Simulation summary

O4 Se1 Te1 (space group Pmmn, #59) by r²SCAN+rVV10 -> average electron effective mass 1.10 m₀
RbAuSe2 (space group Cmcm) by r²SCAN+rVV10 -> average electron effective mass 0.53 m₀
MgBeHg2Te4 (space group P3m1) by PBEsol+D3(BJ) (remark: doubtful: the gap is so narrow that the bands may be inverted) -> average electron effective mass 0.04 m₀
P2 Se1 (space group P2_1/m, #11) by HSE06+D3(BJ) -> average electron effective mass 0.20 m₀
Cs1 Ga1 O8 Se2 (space group C2/m, #12) by r²SCAN -> average electron effective mass 0.59 m₀
C6H13N3O9S2 (space group P-1, #2) by r²SCAN+rVV10 -> average electron effective mass 9.30 m₀
LiInSiF6 (space group P312) by r²SCAN -> average electron effective mass 0.88 m₀
Cl2 Ni1 (space group P6_3mc, #186), isolated sheet, 1 layer by rVV10 (remark: doubtful) -> average electron effective mass 1.34 m₀